## Cs3KTl2Br6 [C2/m]
r2SCAN+rVV10 results
EFG tensor eigenvalue V_zz for K: 0.61 ×10²¹ V/m²
(V_xx − V_yy)/V_zz at the K site: 0.16
magnitude of the K quadrupole coupling constant: 0.891 MHz
highest K NQR frequency: 0.447 MHz
EFG tensor eigenvalue V_zz for Tl: 2.70 ×10²¹ V/m²
(V_xx − V_yy)/V_zz at the Tl site: 0.12

## Rb2ZnGeSe4 [P4_2/mcm, #132]
PET-OMAD-S (machine-learned potential) results
arithmetic mean of the Voigt and Reuss shear moduli: 11.78 GPa
isotropic Young's modulus in the Voigt–Reuss–Hill (VRH) scheme: 31.02 GPa
largest normal-mode wavenumber at the simulation cell's Brillouin-zone center: 284.0 1/cm
energy relative to the ordered I-42m structure: 110.0 meV per atom
ν (Hill average): 0.317
polycrystalline longitudinal sound velocity: 2.980 km/s